{"compound": "LiRaBiSe3", "space_group": "P2_1/m", "method": "r2SCAN+rVV10", "average Bader volume of Li [Å^3]": 3.6, "average Bader volume of Ra [Å^3]": 32.1, "average Bader volume of Bi [Å^3]": 23.8, "average Bader volume of Se [Å^3]": 38.2}
{"compound": "Zr8FeRh3", "space_group": "C222", "method": "DFT-r2SCAN", "magnetic moment on the iron atom [μB]": 2.44}
{"compound": "xenon", "space_group": "Im-3m", "system": "P = 1.5 GPa", "method": "DFT (LDA)", "threshold energy for strong absorption (10 per micrometer) [eV]": 6.745, "reflectance R at λ = 589 nm [%]": 9.066, "refractive index at a wavelength of 589 nm": 1.862, "extinction coefficient k at 589 nm": 0.000, "refractive index at a wavelength of 193 nm": 2.453, "extinction coefficient k at 193 nm": 0.089, "observed": "Xe (solid, Fm-3m) at ambient pressure: refractive index 1.49 (40 K)"}
{"compound": "Sc4CoTe", "space_group": "P2_1/m", "method": "DFT-r2SCAN", "Drude plasma frequency [eV]": 1.23, "vF,rms [×10⁵ m/s]": 1.55, "ρ0 × λ [×10⁻¹⁶ Ω m²]": 53.0, "lowest Drude plasma frequency [eV]": 1.13, "maximum Drude plasma frequency [eV]": 1.32, "resistivity × MFP along the best axis [×10⁻¹⁶ Ω m²]": 45.9}
{"compound": "CaCuAl2", "space_group": "Cmcm", "method": "DFT-r2SCAN", "per-atom electron population of the occupied Cu(3d) states": 9.7, "mean energy of the filled copper 3d states measured from the Fermi level [eV]": -3.87, "per-atom electron population of the occupied Al(3p) states": 2.7, "mean energy of the filled aluminum 3p states measured from the Fermi level [eV]": -2.77}
{"compound": "PdSnSe4", "space_group": "C2/m", "method": "r2SCAN + spin-orbit coupling", "remark": "The undoped crystal's own electrons and holes change the coefficient by 10 μV/K or more up to 10¹⁹ per cm³ at 300 K, up to 10¹⁹ at 600 K and up to 10²⁰ at 900 K, and the second set's often at heavier doping and lower temperature too. Those values, of which some even have their sign reversed, hang on the gap, and on giving electrons and holes the same relaxation time. r2SCAN usually makes a gap too narrow. HSE06 gives these bands a gap of 0.32 eV", "intrinsic Seebeck coefficient at room temperature [uV/K]": -8, "intrinsic Seebeck coefficient at 600 K [uV/K]": -18, "intrinsic Seebeck coefficient at 900 K [uV/K]": -14}
{"compound": "C8H8AgF3N4O3S", "space_group": "P-1", "method": "r2SCAN+rVV10", "electron density-of-states effective mass [m_0]": 12, "conduction-band effective DOS at room temperature [cm⁻³]": 9.8e+20, "energy offset of the second conduction band from the first [eV]": 0.10, "hole eff. mass [m_0]": 20, "density of states effective mass of holes [m_0]": 8.9, "Nv at room temperature [cm⁻³]": 6.6e+20}
{"compound": "Zr6Ru5Cu", "space_group": "Immm", "method": "DFT-r2SCAN", "density of states at the Fermi level [per eV per atom]": 0.38}
{"compound": "Tb2GeB2O8", "space_group": "Pbcn", "method": "DFT-r2SCAN", "elastic stiffness C11 [GPa]": 341, "elastic stiffness C12 [GPa]": 119, "elastic stiffness C13 [GPa]": 94.9, "elastic stiffness C22 [GPa]": 273, "elastic stiffness C23 [GPa]": 87.6, "elastic stiffness C33 [GPa]": 194}
{"compound": "yttrium orthoniobate", "space_group": "C2/m", "method": "DFT-r2SCAN", "CBM effective mass [m_0]": 1.30}
{"compound": "dimagnesium silicate", "space_group": "P-3m1", "method": "DFT-HSE06", "theoretical Eg [eV]": 6.67, "observed": "Mg2SiO4 (forsterite, Pnma): band gap 8.7 eV (300 K, normal-incidence specular reflectance)"}
{"compound": "vanadium(IV) selenide", "space_group": "P-6m2", "system": "atomically thin sheet, thickness 1 layer", "method": "SCAN+rVV10", "largest single-site spin moment (m_max) [μB]": 1.155}
{"compound": "TlDyCdCl6", "space_group": "P-31c", "method": "r2SCAN+rVV10", "remark": "4f levels left out", "ΔE_hull [meV/atom]": 39, "theoretical density [g/cm³]": 4.23, "formation enthalpy with spin-orbit coupling [eV per atom]": -1.918}
{"compound": "Sr2Ag3Ge", "space_group": "Pmm2", "method": "DFT-r2SCAN", "average Bader volume of Sr [Å^3]": 20.0, "average Bader volume of Ag [Å^3]": 28.8, "average Bader volume of Ge [Å^3]": 29.1}
{"compound": "(103) Y2FeAl4Ge2 surface", "space_group": "I4/mmm", "system": "Y termination above Al", "method": "DFT-r2SCAN", "magnetic moment within the atomic spheres of the uppermost Fe atoms [μB]": 1.71}
{"compound": "Sc2AuCu", "space_group": "Fm-3m", "method": "DFT-PBEsol", "average volume per atom [Å³ per atom]": 17.8}
{"compound": "Cu3SbSe4", "space_group": "I-42m", "system": "neutral vacancy on the antimony sublattice, under antimony-rich conditions", "method": "DFT-r2SCAN", "E_f (unrelaxed) [eV]": 2.43}
{"compound": "Nb2Te3", "space_group": "C2/m", "method": "r2SCAN+rVV10", "average volume per atom [Å³ per atom]": 24.8}
{"compound": "Ta4Nb3Sn", "space_group": "P4/mmm", "method": "DFT-r2SCAN", "per-atom electron population of the occupied Ta(5d) states": 4.0, "mean energy of the filled tantalum 5d states measured from the Fermi level [eV]": -1.85, "per-atom electron population of the occupied Nb(4d) states": 4.3, "mean energy of the filled niobium 4d states measured from the Fermi level [eV]": -1.82, "per-atom electron population of the occupied Sn(5s) states": 1.2, "mean energy of the filled tin 5s states measured from the Fermi level [eV]": -8.63}
{"compound": "Th7Ir3", "space_group": "P63mc", "method": "DFT-r2SCAN", "Drude plasma frequency [eV]": 1.98, "vF,rms [×10⁵ m/s]": 1.95, "ρ0 × λ [×10⁻¹⁶ Ω m²]": 26.8, "lowest Drude plasma frequency [eV]": 1.86, "maximum Drude plasma frequency [eV]": 2.04, "resistivity × MFP along the best axis [×10⁻¹⁶ Ω m²]": 25.8}
{"compound": "SiAs4Te7", "space_group": "P-3m1", "method": "r2SCAN+rVV10", "closest As–Te contact distance [Å]": 2.82, "closest Si–Te contact distance [Å]": 2.86}
{"compound": "Ca5Ga", "space_group": "P4/mmm", "method": "r2SCAN+D3(BJ)", "remark": "doubtful: it includes the strain energy of another functional's geometry", "ΔEf [eV per atom]": -0.16}
{"compound": "Rh3PtCu4", "space_group": "P2/m", "system": "at 12 GPa", "method": "PBEsol+SOC", "theoretical Eg [eV]": 0.00}
{"compound": "orthorhombic silicon(IV) sulfide", "space_group": "Ibam", "system": "vacancy on the sulfur sublattice, in the growth limit that most favours this defect", "method": "r2SCAN+rVV10 with HSE06 band edges", "remark": "further charges may be stable", "energy of formation for net charge +2 with the electron chemical potential at the VBM [eV]": 1.89, "energy of formation for net charge +1 with the electron chemical potential at the VBM [eV]": 1.88, "energy of formation for net charge 0 with the electron chemical potential at the VBM [eV]": 1.61, "energy of formation for net charge -1 with the electron chemical potential at the VBM [eV]": 5.09, "energy of formation for net charge -2 with the electron chemical potential at the VBM [eV]": 9.34}
{"compound": "In3S4", "space_group": "R-3m", "system": "start: r²SCAN", "method": "G0W0@r2SCAN", "G0W0 quasiparticle lifetime of electrons 2 eV above the Fermi level [fs]": 3.6, "λ_IMFP of electrons at an energy of 2 eV (G0W0) [nm]": 1.2, "λ_IMFP of electrons at an energy of 5 eV (G0W0) [nm]": 1.0}
{"compound": "InGaNAs", "space_group": "P3m1", "method": "DFT-PBEsol", "average volume per atom [Å³ per atom]": 18.8}
{"compound": "Mg2GaPN4", "space_group": "Pmn21", "system": "(230) surface, ending in MgGa (out of Mg4Ga2P2N4) over N, N, Mg3GaP2N4 (out of Mg4Ga2P2N4) and N, from the bulk band edges", "method": "DFT-r2SCAN", "valence band maximum below the vacuum level [eV]": 4.46}
{"compound": "NbOClBr2", "space_group": "C2", "system": "-1.6% strain applied along the [100] axis", "method": "r2SCAN+D3(BJ)", "frequency of the lowest Γ-point optical mode (negative values denote imaginary frequencies) [cm⁻¹]": 40.32}
{"compound": "Ra3Ti2S7", "space_group": "I4/mmm", "method": "r2SCAN+rVV10", "CBM effective mass [m_0]": 0.25}
{"compound": "MgSnGeCl6", "space_group": "P4_2nm", "method": "r2SCAN+rVV10", "per-atom electron population of the occupied Sn(5s) states": 2.0, "occupied Sn 5s band centre relative to the VBM [eV]": -4.65, "per-atom electron population of the occupied Sn(5p) states": 1.3, "per-atom electron population of the occupied Ge(4s) states": 2.0, "occupied Ge 4s band centre relative to the VBM [eV]": -6.16, "per-atom electron population of the occupied Ge(4p) states": 1.4}
{"compound": "Ba2ScAlSe5", "space_group": "Cmc21", "method": "r2SCAN+rVV10", "splitting of the top two valence bands [eV]": 0.00}
{"compound": "Zn2VN3", "space_group": "Cmc2_1", "method": "r2SCAN shifted to the HSE06 gap", "refractive index in the long-wavelength limit": 2.73, "optical dielectric constant": 7.46, "refractive index at a wavelength of 589 nm": 2.97, "double refraction at long wavelengths": 0.165, "birefringence at 589 nm": 0.236, "photon energy at which the direct absorption coefficient reaches 1 μm⁻¹ [eV]": 2.55}